Calculated properties

ScCaSb (#129) was studied in r²SCAN+rVV10 (remark: the magnetic order is undecided), where its net spin moment equals 0.0 μ_B/atom.

Within r2SCAN, Zr<sub>2</sub>HfN (#20) is found to have a net spin moment of 0.0 μ_B/atom.

Within r2SCAN, IrNi<sub>4</sub>Fe<sub>3</sub> (#12) is found to have a net spin moment of 1.6 μ_B/atom.

ZnMnO(AsO4) (Pnma) was studied in r²SCAN+U, where its net spin moment equals 0.5 μ_B/atom.

Within r2SCAN, Al<sub>3</sub>Os<sub>2</sub>WGe<sub>2</sub> (#123) is found to have a net spin moment of 0.0 μ_B/atom.

PdFe<sub>3</sub> (#123) was studied in r2SCAN, where its net spin moment equals 2.2 μ_B/atom.

Al<sub>3</sub>Ag<sub>2</sub>Ca (#191) was studied in PBEsol, where its net spin moment equals 0.0 μ_B/atom.

Within HSE06, BaOsSbO6 (P312) is found to have a net spin moment of 0.3 μ_B/atom.

C<sub>24</sub>H<sub>26</sub>Cr (#2) was studied in r²SCAN+rVV10, where its net spin moment equals 0.0 μ_B/atom.

Within HSE06+D3, In<sub>7</sub>Sb<sub>24</sub>AsS<sub>48</sub> (#8) is found to have a net spin moment of 0.0 μ_B/atom.

a Ga<sub>3</sub>NbTi<sub>4</sub>(100) slab (#140) (10.1 Å film) was studied in HSE06, where its net spin moment equals 0.5 μ_B/atom.

Zn<sub>2</sub>AgSr<sub>8</sub> (#8) was studied in r2SCAN, where its net spin moment equals 0.0 μ_B/atom.

Within r2SCAN, AuPt<sub>2</sub>Ti<sub>5</sub>C<sub>4</sub> (#164) is found to have a net spin moment of 0.0 μ_B/atom.

Within r²SCAN+rVV10, Rb<sub>4</sub>Hf<sub>2</sub>O<sub>2</sub>F<sub>10</sub> (#71) is found to have a net spin moment of 0.0 μ_B/atom.

Within r2SCAN, CrYTeO<sub>6</sub> (#163) is found to have a net spin moment of 0.0 μ_B/atom.

C8H10CuN8O6 (P-1) was studied in r²SCAN+rVV10, where its net spin moment equals 0.0 μ_B/atom.